Simulation summary

Task: estimate the LDA result for CuPt-ordered InGaSb2.
Answer: unit cell volume (hexagonal axes) 371.5 Å³ and number of formula units Z 3

Task: estimate the HSE06 result for SrCaCo4N4 [I422].
Answer: conventional cell volume 284.2 Å³ and number of formula units Z 2

Task: estimate the PET-OMat-S (machine-learned potential) result for VMnPt4Al2 [P4mm].
Answer: cell volume V (Z = 1) 117.6 Å³

Q: What does r2SCAN+U give for SrFeTeO6 [C2]?
A: The unit cell volume (Z = 2) is 247.1 Å³.